r2SCAN with the coupling to phonons run on monoclinic NiCu4Al5 in C2/m finished: electronic specific heat coefficient γ calculated with r2SCAN = 6.71 mJ/(mol K²)
r2SCAN with the coupling to phonons run on Zr4N3 in C2/m finished: electronic specific heat coefficient γ calculated with r2SCAN = 8.88 mJ/(mol K²)